r2SCAN+rVV10 run on cadmium selenite (CdSeO3) in R-3, No. 148 finished: unit cell volume (hexagonal axes) = 440.4 Å³, number of formula units Z = 6
r²SCAN run on Mn7C3 in Pnma, No. 62 finished: unit-cell volume (Z = 4) = 409.2 Å³, volume per atom = 10.23 Å³